Calculated properties

Ba1 Bi2 O4 [R-3m]; r2SCAN+D3(BJ); formation energy -1.77 eV atom⁻¹
Ca5 In2 P6 [Pbam], at T = 300 K; r2SCAN; median speed of the phonons responsible for heat conduction along the easiest heat-flow direction 2.0 km s⁻¹; median phonon scattering time for heat-carrying modes in the direction of best heat conduction 6.6 ps